{"compound": "tetragonal Sr2IrO4", "space_group": "#139", "method": "DFT-PBE", "volume of the unit cell (Z = 2) [Å³]": 198.2, "volume per atom [Å³]": 14.16}
{"compound": "orthorhombic Fe2ScOsO8", "space_group": "#65", "method": "r2SCAN+U", "volume of the unit cell (Z = 2) [Å³]": 263.0}
{"compound": "monoclinic Cs2SnS2", "space_group": "#14", "method": "r2SCAN+rVV10", "volume of the unit cell (20 atoms) [Å³]": 737.4, "volume per atom [Å³]": 36.87}
{"compound": "monoclinic Ba2Sb2Te5", "space_group": "#4", "method": "DFT-r2SCAN", "volume of the unit cell [Å³]": 688.3, "number of formula units Z": 2}
{"compound": "K2Mn(SO4)2·2H2O", "space_group": "P-1", "method": "HSE06+D3", "remark": "D3 may have made this false", "volume of the unit cell (Z = 2) [Å³]": 442.3}
{"compound": "Sn3Ge4C", "space_group": "P3m1", "method": "r2SCAN+rVV10", "volume of the unit cell [Å³]": 189.7, "number of atoms in the cell": 8, "volume per atom [Å³]": 23.71}
{"compound": "Ni7GaSi16", "space_group": "Fm-3m", "method": "DFT-r2SCAN", "volume of the unit cell [Å³]": 1308, "number of formula units Z": 4, "volume per atom [Å³]": 13.62}
{"compound": "tetragonal Ca2AlO4", "space_group": "#139", "method": "DFT (LDA)", "volume of the unit cell [Å³]": 154.0, "number of atoms in the cell": 14}
{"compound": "orthorhombic RbKAgTiOF5", "space_group": "#44", "method": "DFT-r2SCAN", "volume of the unit cell (20 atoms) [Å³]": 320.8}
{"compound": "orthorhombic ordered Sn0.5Si0.5O2", "space_group": "#65", "method": "PET-MAD-S 1.6 (machine-learned potential)", "volume of the unit cell (12 atoms) [Å³]": 118.5}
{"compound": "monoclinic CrTa4NbB6", "space_group": "#10", "method": "PET-OMat-S (machine-learned potential)", "volume of the unit cell [Å³]": 140.1, "number of atoms in the cell": 12}
{"compound": "trigonal Cr2Fe", "space_group": "#164", "method": "PET-OMat-S (machine-learned potential)", "volume of the unit cell (Z = 1) [Å³]": 34.29}
{"compound": "rhombohedral Sc3HfRu4", "space_group": "#166", "method": "DFT-r2SCAN", "volume of the unit cell (hexagonal axes) [Å³]": 393.1, "number of formula units Z": 3, "volume per atom [Å³]": 16.38}
{"compound": "cubic SrYGa4", "space_group": "#216", "method": "DFT (LDA)", "volume of the unit cell (24 atoms) [Å³]": 468.6}
{"compound": "triclinic CuIn2Si2As5", "space_group": "#1", "method": "DFT-HSE06", "volume of the unit cell [Å³]": 234.7, "number of atoms in the cell": 10, "volume per atom [Å³]": 23.47}
{"compound": "orthorhombic TiRe3", "space_group": "#71", "method": "DFT-r2SCAN", "volume of the unit cell [Å³]": 118.6, "number of atoms in the cell": 8, "volume per atom [Å³]": 14.82}
{"compound": "hexagonal NbI5", "space_group": "#194", "method": "optB86b-vdW", "volume of the unit cell (12 atoms) [Å³]": 559.0}
{"compound": "bct Sn", "space_group": "#139", "method": "PET-OMat-S (machine-learned potential)", "volume of the unit cell (2 atoms) [Å³]": 55.57}
{"compound": "tetragonal BeFeSi", "space_group": "#107", "method": "DFT-PBEsol", "remark": "doubtful: it relaxed to a cell whose proportions differ from the given one's by over 8%", "volume of the unit cell [Å³]": 57.21, "number of formula units Z": 2, "volume per atom [Å³]": 9.535}
{"compound": "tetragonal VFe5Al4", "space_group": "#123", "method": "SevenNet-l3i5 (machine-learned potential)", "volume of the unit cell (Z = 1) [Å³]": 117.7, "volume per atom [Å³]": 11.77}
{"compound": "rhombohedral In2Ga5Sb7", "space_group": "#160", "method": "DFT-r2SCAN", "volume of the unit cell (hexagonal axes) [Å³]": 1287, "number of atoms in the cell": 42}
{"compound": "tetragonal Li2SrGeO4", "space_group": "#121", "method": "DFT-r2SCAN", "volume of the unit cell [Å³]": 187.5, "number of formula units Z": 2}
{"compound": "SiGe", "space_group": "R-3m", "method": "LAK", "volume of the unit cell (hexagonal axes) [Å³]": 265.7, "number of atoms in the cell": 12, "volume per atom [Å³]": 22.14}
{"compound": "orthorhombic ZrPd2Cu", "space_group": "#59", "method": "DFT-r2SCAN", "volume of the unit cell [Å³]": 124.3, "number of atoms in the cell": 8}